First-principles data

compound & symmetry & theory & result \\
\hline
TaCrSe4 & Cmmm, #65 & GGA-PBE & volume of the conventional unit cell (12 atoms) 271.3 Å³ \\
Bi3Mn6SeS2 & C2/m, #12 & r²SCAN & unit cell volume 511.3 Å³; number of atoms in the cell 24 \\
WV2Si6 & C222, #21 & r2SCAN+SOC & unit cell volume (18 atoms) 230.5 Å³ \\
BiAgSe & Pnma, #62 & GGA-PBEsol & unit-cell volume 355.4 Å³; number of atoms in the cell 12 \\
Ti2Ru4RhAl3 & P4mm & r²SCAN & unit cell volume 137.6 Å³; number of formula units Z 1 \\
ReTa & Fd-3m, #227 & r²SCAN & cell volume V 257.3 Å³; number of atoms in the cell 16 \\
PtSnTi2S8 & P3m1, #156 & rVV10 & unit cell volume (Z = 1) 248.6 Å³; volume per atom 20.71 Å³ \\
CdBa2H6 & P-3m1, #164 & r²SCAN & unit cell volume 131.1 Å³; number of formula units Z 1; volume per atom 14.56 Å³ \\
SbOF (antimony(III) oxyfluoride) & P2_1/m, #11 & r2SCAN+D4 & conventional cell volume (Z = 2) 103.4 Å³ \\
SrZrIrAl & F-43m & rSCAN & unit-cell volume 310.7 Å³; number of formula units Z 4 \\
Cu9Tl2Se6 & P4/mmm, #123 & r2SCAN+rVV10 & unit cell volume (17 atoms) 309.7 Å³ \\
Ti4NiN3 & P6_3/mmc, #194 & GGA-PBE & conventional cell volume (16 atoms) 172.8 Å³ \\
Ca2Nb2SnGe & Cmcm & GGA-PBEsol & unit cell volume 544.3 Å³; number of formula units Z 4 \\
TiHf2C2N & P-3m1, #164 & GGA-PBE & unit-cell volume (Z = 1) 69.25 Å³; volume per atom 11.54 Å³ \\
Ba3ZnNi2O6 & C2 & r²SCAN & unit cell volume 397.7 Å³; number of atoms in the cell 24 \\
GaAu2Mg & Fm-3m, #225 & PET-MAD-S 1.6 (machine-learned potential) & volume of the unit cell 272.5 Å³; number of formula units Z 4 \\
MoHgF6 & R-3m, #166 & HISS & unit cell volume (hexagonal axes) 706.7 Å³; number of atoms in the cell 24 \\
BeTe (beryllium telluride) & F-43m, #216 & r²SCAN & cell volume (8 atoms) 181.6 Å³ \\
SnTi2Te6 & P-31m & vdW-DF3-opt1 & cell volume (9 atoms) 255.5 Å³ \\
BiSbSeTe2 & R3m, #160 & r2SCAN+D3(BJ) & volume of the unit cell (hexagonal axes) 477.5 Å³; number of atoms in the cell 15; volume per atom 31.83 Å³ \\
ScI3 (scandium iodide) & R-3, #148 & r2SCAN+D3(BJ) & volume of the unit cell (hexagonal axes) 918.5 Å³; number of formula units Z 6; volume per atom 38.27 Å³ \\
InSbGaAl2As5 & Cm, #8 & GGA-PBEsol & unit cell volume 502.0 Å³; number of formula units Z 2 \\
Au4ZrMg5 & P4/mmm, #123 & r²SCAN & unit cell volume (Z = 1) 185.2 Å³ \\
Sr(BH4)2 & Pbcn & r²SCAN & conventional cell volume (Z = 4) 446.2 Å³; volume per atom 10.14 Å³ \\
Ni7Sr9O21 & R-3c, #167 & r2SCAN+U & cell volume (hexagonal axes) 2784 Å³; number of atoms in the cell 222 \\
LiMgPdAu & F-43m & GGA-PBE & cell volume 262.1 Å³; number of formula units Z 4 \\
AgNO3 (silver nitrate) & R-3c, #167 & GGA-PBE & conventional cell volume (hexagonal axes, 30 atoms) 416.8 Å³ \\
NbBaLiS4 & I-4, #82 & GGA-PBE & unit-cell volume 385.8 Å³; number of formula units Z 2 \\
Cu6Eu2P5 & I4/mmm, #139 & r²SCAN & unit cell volume 398.1 Å³; number of formula units Z 2; volume per atom 15.31 Å³ \\
MgZn2WN4 & I-42m & GGA-PBEsol & volume of the conventional unit cell 196.3 Å³; number of formula units Z 2; volume per atom 12.27 Å³ \\
GaIn5P5As & P3m1, #156 & r²SCAN & cell volume 303.3 Å³; number of formula units Z 1; volume per atom 25.27 Å³ \\
GaTaSc & P4/nmm, #129 & GGA-PBE & unit-cell volume 117.5 Å³; number of atoms in the cell 6; volume per atom 19.58 Å³ \\